First-principles data

Task: estimate the r²SCAN result for Sn8NiSr2 [P4/mmm].
Answer: plasma frequency 3.96 eV, rms Fermi velocity 6.38 ×10⁵ m/s, resistivity times mean free path 22.0 ×10⁻¹⁶ Ω m², lowest plasma frequency 3.95 eV, highest plasma frequency 3.96 eV and resistivity times mean free path along best axis 21.2 ×10⁻¹⁶ Ω m²

Q: What does r²SCAN give for a Sc4C(10-11) slab [P-3m1] (Sc-terminated, with Sc and C beneath)?
A: The outer atoms move out from slab middle (Sc) is -0.23 Å.

Q: What does r²SCAN give for La4AuO7 [C2/m] (remark: metallic, and in good metals electrons carry most of the heat)?
A: The bulk over shear modulus is 2.39, the longitudinal sound speed is 4.94 km/s, the transverse sound speed is 2.56 km/s, the mean sound speed is 2.87 km/s, the Debye temperature is 340 K and the minimum lattice thermal conductivity is 0.89 W/(m K).

Q: What does r²SCAN give for orthorhombic Bi2SiO5 [Cmc21]?
A: The rms displacement along one axis at 0 K (Bi) is 0.032 Å, the rms displacement along one axis at 0 K (Si) is 0.041 Å and the rms displacement along one axis at 0 K (O) is 0.061 Å.

Task: estimate the HSE06+BSE result for ZrKPO5 [C2/c] (lattice fixed to that of AgZrPO5).
Answer: binding energy of the lowest direct exciton 1.533 eV, energy of the lowest bright exciton 4.616 eV and refractive index at 589 nm with excitons 1.882

Q: What does optB88-vdW give for PbMg2Ba2Ge [Imma]?
A: The formation energy is -0.63 eV/atom.

Task: estimate the r2SCAN+rVV10 result for CaCrO4(100) [I41/amd] grown on CrGeTe3(0001) [R-3].
Answer: shortest distance across 3.09 Å and interface dipole 0.31 eV

Task: estimate the r²SCAN result for MgMoRu2 [Fm-3m].
Answer: states at the Fermi level per eV per atom of its element (Mo 4d) 0.23 and states at the Fermi level per eV per atom of its element (Ru 4d) 0.14

Task: estimate the B3LYP result for Fe4PrP12 [Im-3].
Answer: formation energy -0.32 eV/atom

Q: What does r²SCAN give for Pd8La2As [Amm2]?
A: The mean interband ε2 from 800 to 2500 nm is 38.

Q: What does r2SCAN+U shifted to the HSE06 gap give for VMnF4 [P21/c]?
A: The refractive index at 589 nm (at 30° from c) is 1.54, the refractive index at 589 nm (along b) is 1.54 and the refractive index at 589 nm (at 51° from a) is 1.55.

Q: What does r²SCAN give for LuAsSe [Pnma]?
A: The states at the Fermi level per eV per atom of its element (Lu 5d) is 0.004, the states at the Fermi level per eV per atom of its element (Lu 4f) is 0.00, the states at the Fermi level per eV per atom of its element (As 4s) is 0.003, the states at the Fermi level per eV per atom of its element (As 4p) is 0.023 and the states at the Fermi level per eV per atom of its element (Se 4p) is 0.002.